Simulation summary

crystal; space group; functional; result
K₃CaCe₂S₆; C2/m; r2SCAN+rVV10; "energy above hull 0.0 meV/atom; cohesive energy 4.75 eV/atom; states at Fermi level 0.89 per eV per atom; unenhanced Sommerfeld coefficient 25.3 mJ/(mol K²); density 3.25 g/cm³"
Sc₅Co₄Ga; P4/mmm; r2SCAN; "energy above hull 5 meV/atom; cohesive energy 4.58 eV/atom; states at Fermi level 0.37 per eV per atom; unenhanced Sommerfeld coefficient 8.6 mJ/(mol K²); density 5.43 g/cm³"
BaCo₂Al₅; Immm; r2SCAN; "energy above hull 129 meV/atom; cohesive energy 3.99 eV/atom; states at Fermi level 0.48 per eV per atom; unenhanced Sommerfeld coefficient 9.04 mJ/(mol K²); density 4.32 g/cm³"
Pd8Sn2Bi; C2/m; r2SCAN; "energy above hull 50 meV/atom; cohesive energy 4.17 eV/atom; states at Fermi level 0.41 per eV per atom; unenhanced Sommerfeld coefficient 10.7 mJ/(mol K²); density 11.53 g/cm³; formation energy with spin-orbit coupling -0.363 eV/atom"
Sc3Mn; Cmcm; r2SCAN; "energy above hull 30 meV/atom; cohesive energy 3.85 eV/atom; states at Fermi level 1.11 per eV per atom; unenhanced Sommerfeld coefficient 10.44 mJ/(mol K²); density 3.54 g/cm³"
BaRhPt2Ga4; R-3m; r2SCAN; "energy above hull 82 meV/atom; cohesive energy 4.49 eV/atom; states at Fermi level 0.55 per eV per atom; unenhanced Sommerfeld coefficient 10.48 mJ/(mol K²); density 9.84 g/cm³; formation energy with spin-orbit coupling -0.705 eV/atom"
TiRu₄Ga₃; I4/mmm; r2SCAN; "energy above hull 0.0 meV/atom; cohesive energy 5.34 eV/atom; states at Fermi level 0.81 per eV per atom; unenhanced Sommerfeld coefficient 15.20 mJ/(mol K²); density 10.04 g/cm³"
Sc3PdN; Pm-3m; r2SCAN; "energy above hull 86 meV/atom; cohesive energy 5.38 eV/atom; states at Fermi level 0.80 per eV per atom; unenhanced Sommerfeld coefficient 9.45 mJ/(mol K²); density 5.07 g/cm³"
LaCo₂B₂; I4/mmm; r2SCAN; "energy above hull 0.0 meV/atom; cohesive energy 5.59 eV/atom; states at Fermi level 0.40 per eV per atom; unenhanced Sommerfeld coefficient 4.75 mJ/(mol K²); density 7.01 g/cm³"
La5Ti4O15; P-3c1; r2SCAN; "energy above hull 36 meV/atom; cohesive energy 6.97 eV/atom; states at Fermi level 0.14 per eV per atom; unenhanced Sommerfeld coefficient 7.7 mJ/(mol K²); density 6.36 g/cm³"
PdAg4Au; C2/m; r2SCAN; "energy above hull 0.0 meV/atom; cohesive energy 3.25 eV/atom; states at Fermi level 0.25 per eV per atom; unenhanced Sommerfeld coefficient 3.54 mJ/(mol K²); density 12.06 g/cm³; formation energy with spin-orbit coupling -0.085 eV/atom"
ordered BaIn₀.₅Ga₀.₅; Amm2; r2SCAN; "energy above hull 72 meV/atom; cohesive energy 2.79 eV/atom; states at Fermi level 0.81 per eV per atom; unenhanced Sommerfeld coefficient 3.82 mJ/(mol K²); density 5.06 g/cm³"
Ti₅Nb₂Pt; I4/mmm; r2SCAN; "energy above hull 84 meV/atom; cohesive energy 5.51 eV/atom; states at Fermi level 1.26 per eV per atom; unenhanced Sommerfeld coefficient 23.68 mJ/(mol K²); density 7.74 g/cm³; formation energy with spin-orbit coupling -0.265 eV/atom"
BaCa₂Pd₉; R3̄m; r2SCAN; "energy above hull 0.0 meV/atom; cohesive energy 4.15 eV/atom; states at Fermi level 0.76 per eV per atom; unenhanced Sommerfeld coefficient 21.5 mJ/(mol K²); density 8.58 g/cm³"
Y₆RhIn₂; P6̄2m; r2SCAN; "energy above hull 32 meV/atom; cohesive energy 4.44 eV/atom; states at Fermi level 0.85 per eV per atom; unenhanced Sommerfeld coefficient 17.91 mJ/(mol K²); density 5.70 g/cm³"
TiSnBi; Fddd; r2SCAN; "energy above hull 81 meV/atom; cohesive energy 3.57 eV/atom; states at Fermi level 0.55 per eV per atom; unenhanced Sommerfeld coefficient 3.87 mJ/(mol K²); density 8.96 g/cm³; formation energy with spin-orbit coupling -0.140 eV/atom"
Sr₂NiIn₂Sn₄; I4/mmm; r2SCAN; "energy above hull 113 meV/atom; cohesive energy 3.26 eV/atom; states at Fermi level 0.43 per eV per atom; unenhanced Sommerfeld coefficient 9.09 mJ/(mol K²); density 6.63 g/cm³; formation energy with spin-orbit coupling -0.366 eV/atom"
La₂YCBi; P4/mmm; r2SCAN+rVV10; "energy above hull 99 meV/atom; cohesive energy 5.26 eV/atom; states at Fermi level 0.65 per eV per atom; unenhanced Sommerfeld coefficient 7.65 mJ/(mol K²); density 7.30 g/cm³; formation energy with spin-orbit coupling -0.634 eV/atom"
La₈Co₃Ni₂; C2/m; r2SCAN; "energy above hull 121 meV/atom; cohesive energy 4.24 eV/atom; states at Fermi level 0.82 per eV per atom; unenhanced Sommerfeld coefficient 25.1 mJ/(mol K²); density 6.28 g/cm³"
Ag₃(PO₄)₂; P1̄; r2SCAN; "energy above hull 24 meV/atom; cohesive energy 4.30 eV/atom; states at Fermi level 0.09 per eV per atom; unenhanced Sommerfeld coefficient 2.9 mJ/(mol K²); density 5.00 g/cm³"
LaMgIrO₆; P312; r2SCAN; "energy above hull 76 meV/atom; cohesive energy 5.31 eV/atom; states at Fermi level 0.42 per eV per atom; unenhanced Sommerfeld coefficient 9.00 mJ/(mol K²); density 6.22 g/cm³; formation energy with spin-orbit coupling -2.009 eV/atom"
Mg₁₂RhCu₆; Im3̄; r2SCAN; "energy above hull 80 meV/atom; cohesive energy 2.67 eV/atom; states at Fermi level 0.25 per eV per atom; unenhanced Sommerfeld coefficient 11.4 mJ/(mol K²); density 3.90 g/cm³"
MnPd4Au4; I4/mmm; r2SCAN; "energy above hull 4 meV/atom; cohesive energy 3.94 eV/atom; states at Fermi level 0.32 per eV per atom; unenhanced Sommerfeld coefficient 6.84 mJ/(mol K²); density 14.61 g/cm³; formation energy with spin-orbit coupling -0.247 eV/atom"
LaPt4Au; F-43m; r2SCAN; "energy above hull 7 meV/atom; cohesive energy 5.80 eV/atom; states at Fermi level 0.52 per eV per atom; unenhanced Sommerfeld coefficient 7.32 mJ/(mol K²); density 16.66 g/cm³; formation energy with spin-orbit coupling -0.749 eV/atom"
Sc6Co5Pd; Cmmm; r2SCAN; "energy above hull 8 meV/atom; cohesive energy 4.73 eV/atom; states at Fermi level 0.36 per eV per atom; unenhanced Sommerfeld coefficient 10.2 mJ/(mol K²); density 5.81 g/cm³"
Zr₂Co₃Zn; R3̄m; r2SCAN; "energy above hull 62 meV/atom; cohesive energy 4.72 eV/atom; states at Fermi level 1.00 per eV per atom; unenhanced Sommerfeld coefficient 14.10 mJ/(mol K²); density 7.98 g/cm³"
YbCo₂Al₈; Pbam; r2SCAN; "energy above hull 0.0 meV/atom; cohesive energy 4.09 eV/atom; states at Fermi level 0.25 per eV per atom; unenhanced Sommerfeld coefficient 6.6 mJ/(mol K²); density 4.88 g/cm³; formation energy with spin-orbit coupling -0.435 eV/atom"
Ti₂Fe₂RhIrGa₂; P4̄m2; r2SCAN; "energy above hull 50 meV/atom; cohesive energy 5.22 eV/atom; states at Fermi level 0.03 per eV per atom; unenhanced Sommerfeld coefficient 0.48 mJ/(mol K²); density 10.14 g/cm³; formation energy with spin-orbit coupling -0.594 eV/atom"
La3Pd3Ge8; C2/m; r2SCAN; "energy above hull 109 meV/atom; cohesive energy 4.59 eV/atom; states at Fermi level 0.36 per eV per atom; unenhanced Sommerfeld coefficient 11.8 mJ/(mol K²); density 7.44 g/cm³"
ordered Mg₀.₅Zn₀.₅RhGa; P3̄m1; r2SCAN; "energy above hull 101 meV/atom; cohesive energy 3.79 eV/atom; states at Fermi level 0.35 per eV per atom; unenhanced Sommerfeld coefficient 2.46 mJ/(mol K²); density 8.38 g/cm³"
VNiRh₆; I4/mmm; r2SCAN; "energy above hull 27 meV/atom; cohesive energy 5.44 eV/atom; states at Fermi level 1.11 per eV per atom; unenhanced Sommerfeld coefficient 20.96 mJ/(mol K²); density 11.44 g/cm³"
Sc3PdAl2; P4/mmm; r2SCAN; "energy above hull 22 meV/atom; cohesive energy 4.52 eV/atom; states at Fermi level 0.41 per eV per atom; unenhanced Sommerfeld coefficient 5.76 mJ/(mol K²); density 4.35 g/cm³"